Computed values

In₂Sc₂YN₅ (R3̄m) / DFT (PBE) / unit cell volume (hexagonal axes, Z = 3) 386.1 Å³
yttrium dialuminide (Fd3̄m) / DFT (PBEsol) / unit cell volume (24 atoms) 475.9 Å³
CdLiCsSe₂ (P2/m) / PET-MAD-S 1.6 (machine-learned potential) / volume of the unit cell (10 atoms) 289.3 Å³
SrPt2 (Fd-3m) / DFT (PBEsol) / unit cell volume 466.8 Å³ / number of atoms in the cell 24
rhombohedral BiFeO3 (R3c) / r2SCAN+D3 / cell volume V (hexagonal axes) 368.7 Å³ / number of formula units Z 6 / volume per atom 12.29 Å³
NbTaK₂O₆ (Amm2) / DFT (PBEsol) / cell volume 254.7 Å³ / number of atoms in the cell 20 / volume per atom 12.73 Å³
AgPt₄Sr₂P₃ (P4̄m2) / DFT (PBEsol) / cell volume (Z = 1) 183.1 Å³
CoUPbBaO₆ (P4/nmm) / SevenNet-0 (machine-learned potential) / volume of the unit cell (Z = 2) 307.4 Å³
BiAu₃ (I4/mmm) / PET-MAD-S 1.6 (machine-learned potential) / unit-cell volume 163.3 Å³ / number of formula units Z 2 / volume per atom 20.41 Å³
Cu₇Pd₃ (C2/m) / hybrid DFT (HSE06) / cell volume 259.1 Å³ / number of formula units Z 2 / volume per atom 12.96 Å³
Rh₇Zr₄Ge₆ (Im3̄m) / DFT (r2SCAN) / volume of the conventional unit cell 542.3 Å³ / number of formula units Z 2
TaLaBa₂O₆ (P2₁/c) / DFT (PBEsol) / volume of the unit cell 317.0 Å³ / number of atoms in the cell 20 / volume per atom 15.85 Å³
MgSiO3 (Cc) / DFT (r2SCAN) / unit cell volume 271.0 Å³ / number of atoms in the cell 20 / volume per atom 13.55 Å³
AgRu₄Ir (P3m1) / optB86b-vdW / unit cell volume (Z = 1) 85.54 Å³
Co₂LaGe₂ (I4/mmm) / PET-OMat-S (machine-learned potential) / volume of the unit cell (Z = 2) 173.0 Å³ / volume per atom 17.30 Å³
niobium disulphide (P3̄m1) / GFN1-xTB (tight binding) / conventional cell volume 45.91 Å³ / number of atoms in the cell 3 / volume per atom 15.30 Å³
CoFeNbSi (F4̄3m) / MACE-MPA-0 (machine-learned potential) / volume of the unit cell (Z = 4) 194.4 Å³ / volume per atom 12.15 Å³
Hg₃PbSSe₃ (P3m1) / optB88-vdW / conventional cell volume 253.4 Å³ / number of atoms in the cell 8 / volume per atom 31.68 Å³
Sn₄Ti₅Hf (P4/m) / DFT (r2SCAN) / unit cell volume (10 atoms) 197.8 Å³ / volume per atom 19.78 Å³
NiPtCo₂ (I4/mmm) / EAM (force field) / conventional cell volume 93.92 Å³ / number of formula units Z 2
Al₂GaSc₂N₅ (R3m) / hybrid DFT (HSE06) / unit cell volume (hexagonal axes) 290.1 Å³ / number of formula units Z 3 / volume per atom 9.670 Å³
L21 Co₂MnGe / DFT-LDA / unit-cell volume (Z = 4) 176.4 Å³ / volume per atom 11.02 Å³
AgAsO3 (C2/m) / GAM / cell volume (20 atoms) 259.9 Å³ / volume per atom 13.00 Å³
lanthanum scandate (P6̄m2) / DFT (r2SCAN) / unit-cell volume 93.39 Å³ / number of formula units Z 1